Simulation summary

tetragonal Co1 Li1 Pb1 Zr1 (P4222, no. 93); PBEsol; magnetic moment per atom 0.12 μB per atom
Cs5Am2S4ICl8 (Immm); r2SCAN+rVV10; magnetic moment per atom 0.00 μB per atom
orthorhombic Cu1 Mg14 O16 Zn1 (Pmmm, no. 47); r2SCAN; magnetic moment per atom 0.00 μB per atom
orthorhombic Gd2 O5 Zr1 (Cmcm, no. 63); r2SCAN; magnetic moment per atom 0.00 μB per atom